Simulation summary

According to r²SCAN, RhPt<sub>2</sub>Au [R-3m, no. 166] has a N_4d(E<sub>F</sub>) of Rh in states/(eV·Rh atom) of 1.52, a N_5d(E<sub>F</sub>) of Pt in states/(eV·Pt atom) of 0.92 and a N_5d(E<sub>F</sub>) of Au in states/(eV·Au atom) of 0.17.
According to r²SCAN, Mg<sub>2</sub>Ga [Cmcm, no. 63] has a distance between the nearest magnesium and gallium atoms of 2.87 Å.